| Formula | Space group | Theory | Result |
|---|---|---|---|
| hexagonal NbNiGe | P-62m | r2SCAN | volume of the unit cell (9 atoms) 127.8 Å³ |
| tetragonal Ba<sub>2</sub>ZrGeO<sub>6</sub> | P4/mmm | HSE06 | cell volume V 132.2 Å³; number of atoms in the cell 10 |
| monoclinic ordered Hf<sub>1.5</sub>Zr<sub>0.5</sub>Ni<sub>3</sub> | Cm | r2SCAN+rVV10 | volume of the unit cell 295.2 Å³; number of atoms in the cell 20; volume per atom 14.76 Å³ |
| orthorhombic RbPbBr<sub>3</sub> | Pnma | r2SCAN | unit cell volume 721.2 Å³; number of formula units Z 4 |
| rock-salt ScSe | - | SCAN | unit cell volume 162.8 Å³; number of atoms in the cell 8 |
| monoclinic Bi<sub>2</sub>Se<sub>3</sub> | C2/c | GFN1-xTB (tight binding) | volume of the conventional unit cell (20 atoms) 489.7 Å³; volume per atom 24.48 Å³ |
| orthorhombic Ba<sub>5</sub>In<sub>4</sub>Te<sub>4</sub>S<sub>7</sub> | Imm2 | r2SCAN+rVV10 | cell volume V (Z = 2) 1264 Å³ |
| chalcopyrite AgGaSe<sub>2</sub> | - | revTPSS | unit cell volume (Z = 4) 398.6 Å³ |
| orthorhombic HfSe<sub>5</sub> | Cmcm | r2SCAN+D3(BJ) | volume of the unit cell (Z = 4) 622.9 Å³ |
| TaNiAl | Imma | r2SCAN | unit-cell volume 165.8 Å³; number of formula units Z 4 |
| orthorhombic TaVO<sub>4</sub> | Pmmm | PET-OMat-S (machine-learned potential) | volume of the unit cell 139.3 Å³; number of atoms in the cell 12 |
| tetragonal NaPb<sub>2</sub>GaO<sub>4</sub> | I-42m | r2SCAN | unit cell volume 278.6 Å³; number of atoms in the cell 16 |